First-principles data

Within DFT-r2SCAN, HoMnB4 in #55 is found to have an elastic constant C11 of 508 GPa, an elastic constant C12 of 59.3 GPa, an elastic constant C13 of 68.6 GPa, an elastic constant C22 of 511 GPa, an elastic constant C23 of 76.4 GPa and an elastic constant C33 of 349 GPa.
NaH3Se2O6 in #14 was studied in DFT-r2SCAN, where its elastic constant C11 equals 48.7 GPa, its elastic constant C12 equals 15.3 GPa, its elastic constant C13 equals 11.5 GPa, its elastic constant C22 equals 22.4 GPa, its elastic constant C23 equals 16.1 GPa and its elastic constant C33 equals 54.6 GPa.
C5H11MnNO6 in #9 was studied in r2SCAN+U+rVV10, where its elastic constant C44 equals 13.8 GPa, its elastic constant C55 equals 12.9 GPa, its elastic constant C66 equals 9.6 GPa, its elastic constant C15 equals 5.8 GPa, its elastic constant C25 equals -5.1 GPa and its elastic constant C35 equals -3.0 GPa.
K2U3O8(IO3)4 in #2 was studied in DFT-r2SCAN, where its elastic constant C45 equals -0.7 GPa, its elastic constant C46 equals 0.9 GPa and its elastic constant C56 equals -4.8 GPa.